Computed values

cubic B4As3P (space group P-43m) by PET-OMAD-S (machine-learned potential) → cell volume 104.7 Å³, number of formula units Z 1